Simulation summary

HSE06 run on CeCmZr2O7 (space group Imma) finished: calculated E_g^dir = 2.93 eV
HSE06 run on Na3RuO5 (space group P3121) finished: calculated E_g^dir = 2.08 eV